Simulation summary

orthorhombic SiSe2(110)/PbFCl-type NdOCl(001) interface; r2SCAN+rVV10; W_sep: 0.25 J m⁻²; shortest interatomic distance across the interface: 3.53 Å; interfacial dipole: -0.85 eV
Ag(001) on a Ta-terminated 211 MAX-structured Ta2AlC(0001) substrate; r2SCAN+rVV10; W_sep: 3.12 J m⁻²; Wad (capped at 2γ_metal): 2.59 J m⁻²; Young–Dupré contact angle: 0 °; interfacial distance: 2.33 Å
monoclinic PbTi3O7(100)/tetragonal MgF2(100) interface; r2SCAN+rVV10; W_sep: 0.21 J m⁻²; shortest interatomic distance across the interface: 2.16 Å; interfacial dipole: -1.06 eV
tetragonal TlInSe2(100)/rhombohedral KNdTe2(0001) interface; r2SCAN+rVV10; W_sep: 0.248 J m⁻²; shortest interatomic distance across the interface: 3.29 Å; interfacial dipole: 2.07 eV
tetragonal BaSrTi2O6(100) [perovskite (110)]/rhombohedral BaTiO3(11-20) interface; r2SCAN+rVV10; W_sep: 2.82 J m⁻²; shortest interatomic distance across the interface: 2.09 Å; interfacial dipole: -0.125 eV
hexagonal Ho(0001)/fcc Al(111) interface; r2SCAN+rVV10; W_sep: 2.66 J m⁻²; shortest interatomic distance across the interface: 2.88 Å; Φ(Ho) − Φ(Al): -0.743 eV
orthorhombic CaZrO3(100)/orthorhombic InBr(110) interface; r2SCAN+rVV10; W_sep: 0.842 J m⁻²; shortest interatomic distance across the interface: 2.20 Å; interfacial dipole: -1.08 eV
P-3m1 SnSe2(0001) on R3m InSe(0001); r2SCAN+rVV10; W_sep: 0.273 J m⁻²; shortest interatomic distance across the interface: 3.83 Å; interfacial dipole: 0.109 eV
6H SiC(0001)B/orthorhombic LaYO3(110) interface; r2SCAN+rVV10; W_sep: 2.54 J m⁻²; shortest interatomic distance across the interface: 1.61 Å; interfacial dipole: 3.11 eV
β-YSF(10-10)/tetragonal BiOI(001) interface; r2SCAN+rVV10; W_sep: 0.17 J m⁻²; shortest interatomic distance across the interface: 3.22 Å; interfacial dipole: -0.15 eV
orthorhombic YGe3(001)/hexagonal K3Sb(0001) interface; r2SCAN+rVV10 (remark: this method failed a lab check: work of separation); W_sep: 0.745 J m⁻²
Cu(111) on a wurtzite-structured AlN(10−10) substrate; r2SCAN+rVV10 (remark: this method failed its lab check); W_sep: 2.03 J m⁻²; Wad (capped at 2γ_metal): 2.03 J m⁻²; Young–Dupré contact angle: 84 °
Fm-3m BaO(100) on I4/mmm Sr4As2O(001); r2SCAN+rVV10; W_sep: 0.604 J m⁻²; shortest interatomic distance across the interface: 2.45 Å; interfacial dipole: -1.71 eV
hexagonal Pr(0001)/scheelite-type CaZnF4(112) interface; r2SCAN+rVV10 (remark: this method failed a lab check: work of separation); W_sep: 1.71 J m⁻²
cubic C(100)/orthorhombic ZnSiN2(100) interface, coincidence cell 2; r2SCAN+rVV10; W_sep: 3.34 J m⁻²; shortest interatomic distance across the interface: 1.49 Å; interfacial dipole: 1.22 eV
tetragonal CdZnTe2(100) [zincblende (110)]/hexagonal BeO(10-10) interface; r2SCAN+rVV10; W_sep: 0.50 J m⁻²; shortest interatomic distance across the interface: 2.41 Å; interfacial dipole: 0.29 eV
tetragonal GeO2(100)/tetragonal Sr2ZnN2(001) interface; r2SCAN+rVV10; W_sep: 0.88 J m⁻²; shortest interatomic distance across the interface: 2.57 Å; interfacial dipole: 3.37 eV
Mo(110) on a tugarinovite-structured WO2(100) substrate; r2SCAN+rVV10; W_sep: 2.81 J m⁻²; Wad (capped at 2γ_metal): 2.81 J m⁻²; Young–Dupré contact angle: 100 °; interfacial distance: 1.82 Å
fcc Th(100)/orthorhombic TiSi(210) interface; r2SCAN+rVV10; W_sep: 2.45 J m⁻²; shortest interatomic distance across the interface: 2.84 Å; Φ(Th) − Φ(TiSi): -0.796 eV
ferroelectric orthorhombic ZrO2(110)/monoclinic Lu2WO6(001) interface; r2SCAN+rVV10; W_sep: 3.56 J m⁻²; shortest interatomic distance across the interface: 1.90 Å; interfacial dipole: -0.14 eV
α2-Ti3Al(0001)/zinc-blende BeTe(110) interface; r2SCAN+rVV10 (remark: this method failed a lab check: work of separation); W_sep: 1.72 J m⁻²
Fm-3m Co2FeGa(111) on R-3m KSmS2(0001); r2SCAN+rVV10 (remark: this method failed a lab check: work of separation); W_sep: 0.441 J m⁻²
hexagonal LaZn5(10-10)/monoclinic Ba2ZnO3(001) interface; r2SCAN+rVV10 (remark: this method failed a lab check: work of separation); W_sep: 1.24 J m⁻²
cubic PbTiO3(110)/orthorhombic LaGaO3(100) interface; r2SCAN+rVV10; W_sep: 2.93 J m⁻²; shortest interatomic distance across the interface: 1.91 Å; interfacial dipole: -0.03 eV
rhombohedral ZnGeO3(0001)/rhombohedral Al2O3(0001) interface; r2SCAN+rVV10; W_sep: 2.73 J m⁻²; shortest interatomic distance across the interface: 2.09 Å; interfacial dipole: -1.40 eV
PbFCl-type LaSF(001)/orthorhombic YCuS2(100) interface; r2SCAN+rVV10; W_sep: 0.85 J m⁻²; shortest interatomic distance across the interface: 2.78 Å; interfacial dipole: -0.31 eV
Pnma Ru2Si(100) on I41/amd In2S3(001); r2SCAN+rVV10 (remark: this method failed a lab check: work of separation); W_sep: 2.56 J m⁻²
Fm-3m ZrO2(111) on R3m InSe(0001); r2SCAN+rVV10; W_sep: 0.26 J m⁻²; shortest interatomic distance across the interface: 3.23 Å; interfacial dipole: 0.01 eV
tetragonal NbP(101)/tetragonal TlSe(110) interface; r2SCAN+rVV10 (remark: this method failed a lab check: work of separation); W_sep: 1.81 J m⁻²
orthorhombic Sb2S3(100)/tetragonal InGaAs2(001) [zincblende (100)] interface; r2SCAN+rVV10; W_sep: 0.33 J m⁻²; shortest interatomic distance across the interface: 2.67 Å; interfacial dipole: -0.31 eV
trigonal HfTe2(0001)/tetragonal Ba2SnO4(001) interface; r2SCAN+rVV10 (remark: this method failed a lab check: work of separation); W_sep: 0.33 J m⁻²
rhombohedral AgScO2(01-12)/olivine-type Ca2GeO4(101) interface; r2SCAN+rVV10; W_sep: 1.13 J m⁻²; shortest interatomic distance across the interface: 2.02 Å; interfacial dipole: 1.07 eV